We ran DFT (r2SCAN) on ScTi3CN3 (Pm-3m) and found that its formation energy is -1.77 eV/atom.